Computed values

We ran DFT-r2SCAN on Hg4As2O7 [Pnma] and found that its cell volume V is 902.7 Å³, its number of formula units Z is 4 and its volume per atom is 17.36 Å³. When cubic manganese dioxide (MnO$_{2}$) [Pa$\bar{3}$, no. 205] is calculated with DFT-r2SCAN, the cell volume V is 101.8 Å³ and the number of formula units Z is 4. We ran rSCAN on tetragonal HgZn$_{3}$S$_{4}$ [P$\bar{4}$m2, no. 115] and found that its cell volume V is 168.0 Å³ and its number of formula units Z is 1. We ran DFT-r2SCAN on orthorhombic Ni$_{2}$MnGe [Cmcm, no. 63] and found that its cell volume V is 202.1 Å³ and its number of formula units Z is 4. We ran r2SCAN+D4 on rhombohedral GST124 (GeSb$_{2}$Te$_{4}$) [R3m, no. 160] and found that its cell volume V (hexagonal axes, Z = 3) is 661.7 Å³ and its volume per atom is 31.51 Å³. When monoclinic Pd$_{5}$PtCu$_{4}$ [P2/m, no. 10] is calculated with DFT-HSE06, the cell volume V is 139.0 Å³ and the number of atoms in the cell is 10. We ran PET-OMat-S+D3(BJ) (machine-learned potential) on orthorhombic BeHg$_{3}$Se$_{2}$Te$_{2}$ [Pmm2, no. 25] and found that its cell volume V is 228.4 Å³ and its number of atoms in the cell is 8. We ran PET-OMAD-S (machine-learned potential) on orthorhombic Ni$_{3}$Sn [Pmmn, no. 59] and found that its cell volume V (Z = 2) is 99.25 Å³ and its volume per atom is 12.41 Å³. When HfSnPtS6 [P312] is calculated with r2SCAN+rVV10, the cell volume V (9 atoms) is 199.6 Å³. We ran DFT-r2SCAN on rhombohedral Ti$_{4}$FeNi$_{3}$Pb$_{3}$Bi [R3m, no. 160] and found that its cell volume V (hexagonal axes) is 659.9 Å³ and its number of formula units Z is 3. When LaSc2ZnN [P4/mmm] is calculated with DFT-r2SCAN, the cell volume V (5 atoms) is 100.7 Å³. When tetragonal La$_{5}$Au [P4/mmm, no. 123] is calculated with DFT-r2SCAN, the cell volume V (6 atoms) is 199.8 Å³. When rhombohedral ScZnInO$_{4}$ [R3m, no. 160] is calculated with rev-vdW-DF2, the cell volume V (hexagonal axes) is 272.4 Å³ and the number of atoms in the cell is 21. When rhombohedral ordered Ga$_{0.2}$In$_{0.6}$Al$_{0.2}$N [R3m, no. 160] is calculated with DFT-HSE06, the cell volume V (hexagonal axes, 30 atoms) is 407.9 Å³. We ran PBE+D3(BJ) on trigonal InAl$_{5}$N$_{3}$As$_{3}$ [P3m1, no. 156] and found that its cell volume V is 195.4 Å³, its number of formula units Z is 1 and its volume per atom is 16.28 Å³. We ran r2SCAN+rVV10 on orthorhombic BaSr$_{2}$O$_{3}$ [Immm, no. 71] and found that its cell volume V (12 atoms) is 219.8 Å³. We ran r2SCAN+rVV10 on MgPtGa4 [Cmcm] and found that its cell volume V (24 atoms) is 415.7 Å³. When FeGa3 [P42/mnm] is calculated with DFT-PBE, the cell volume V is 258.4 Å³ and the number of formula units Z is 4. We ran PET-OMat-S (machine-learned potential) on orthorhombic Y$_{2}$Rh$_{2}$Cu [Immm, no. 71] and found that its cell volume V (Z = 2) is 195.7 Å³. We ran DFT-r2SCAN on NbNiAl [F-43m] and found that its cell volume V is 189.7 Å³ and its number of atoms in the cell is 12. We ran rigid-ion Morse (force field) on tetragonal strontium titanate (SrTiO$_{3}$) [P4mm, no. 99] (remark: doubtful) and found that its cell volume V is 60.36 Å³ and its number of formula units Z is 1. We ran DFT-r2SCAN on monoclinic Ti$_{20}$Si$_{12}$C [P2/m, no. 10] and found that its cell volume V is 491.0 Å³ and its number of formula units Z is 1. We ran DFT-r2SCAN on orthorhombic CsTaNbS$_{4}$ [Cmm2, no. 35] and found that its cell volume V is 693.8 Å³ and its number of atoms in the cell is 28. We ran DFT-r2SCAN on monoclinic CoSnTe [P2$_{1}$/c, no. 14] and found that its cell volume V is 246.1 Å³ and its number of formula units Z is 4. We ran PET-OMat-S (machine-learned potential) on monoclinic Pb$_{2}$Sn$_{4}$ZnHgSe$_{8}$ [C2/m, no. 12] and found that its cell volume V is 863.9 Å³, its number of formula units Z is 2 and its volume per atom is 27.00 Å³. When tetragonal AuAgIn [I4mm, no. 107] is calculated with SevenNet-l3i5 (machine-learned potential), the cell volume V is 119.6 Å³ and the number of atoms in the cell is 6. We ran DFT-PBEsol on N$_{2}$SSeTeY$_{4}$ [P1] and found that its cell volume V is 201.1 Å³, its number of atoms in the cell is 9 and its volume per atom is 22.34 Å³. When tetragonal Cs$_{3}$RbS$_{2}$ [P$\bar{4}$m2, no. 115] is calculated with DFT-r2SCAN, the cell volume V is 263.0 Å³, the number of formula units Z is 1 and the volume per atom is 43.83 Å³. We ran MACE-MPA-0 (machine-learned potential) on trigonal Te$_{2}$MoO$_{9}$ [P$\bar{3}$m1, no. 164] and found that its cell volume V is 168.5 Å³, its number of formula units Z is 1 and its volume per atom is 14.04 Å³. When cubic Ti$_{2}$Rh [Fd$\bar{3}$m, no. 227] is calculated with DFT (LDA), the cell volume V is 342.7 Å³, the number of formula units Z is 8 and the volume per atom is 14.28 Å³. When Sc2GaN3 [I4/mmm] is calculated with DFT-HSE06, the cell volume V (12 atoms) is 129.0 Å³. We ran r2SCAN+rVV10 on Nb4MoNi [P4/mmm] and found that its cell volume V is 97.34 Å³ and its number of atoms in the cell is 6.